DFT results

Formula, Space group, Functional, Result
tetragonal Ti₃Nb₂Rh₂ intermetallic, "I4/mmm, no. 139", r2SCAN meta-GGA, Ti 3d projected DOS at the Fermi level (states/eV per Ti atom) 0.71; Nb 4d projected DOS at the Fermi level (states/eV per Nb atom) 0.69; Rh 4d projected DOS at the Fermi level (states/eV per Rh atom) 0.43
stannite CuZn₂InSe₄, -, HSE06 hybrid DFT, calculated smallest valence-to-conduction band separation at the same k-point 1.43 eV; calculated band gap with SOC 1.34 eV; mass density 5.40 g cm⁻³; formation energy with respect to competing phases 4 meV atom⁻¹